Simulation summary

We ran r2SCAN meta-GGA on ordered Sc0.625Ga0.375N in P4mm (remark: without LO-TO splitting) and found that its highest zone-center phonon is 737 cm-1.
We ran HSEsol on Al1 Au1 Zr1 in P6_3/mmc (under uniaxial strain of -3% in the [11-20] direction) (remark: without LO-TO splitting) and found that its highest zone-center phonon is 367 cm-1.
We ran MACE-MPA-0 (machine-learned potential) on Ba1 Ni2 Si1 in R-3m (remark: without LO-TO splitting) and found that its highest zone-center phonon is 326 cm-1.
When In2 S3 Se1 Zn1 in P1 is calculated with r2SCAN+rVV10 (remark: without LO-TO splitting), the highest zone-center phonon is 325 cm-1.
We ran MACE-MPA-0 (machine-learned potential) on Ba4 P1 Pt1 in P2/m ((010)-plane biaxial strain: +1%) (remark: without LO-TO splitting) and found that its highest zone-center phonon is 186 cm-1.
When B1 F1 N2 Sr2 in Pnma is calculated with r2SCAN meta-GGA (remark: without LO-TO splitting), the highest zone-center phonon is 1786 cm-1.
When Ge7Si3 in Imm2 is calculated with PET-MAD-S 1.6 (machine-learned potential) (remark: without LO-TO splitting), the highest zone-center phonon is 398 cm-1.
When LiIn2BiS2 in I-4m2 is calculated with DFT (PBEsol) (remark: without LO-TO splitting), the highest zone-center phonon is 390 cm-1.